First-principles data

Crystal, Space group, Theory, Cp(300 K) from r2SCAN [J/(mol K)]
Ba4Mo6O19, I23, "r²SCAN, quasi-harmonic to first order, at constant pressure, with the electrons' part, if any", 566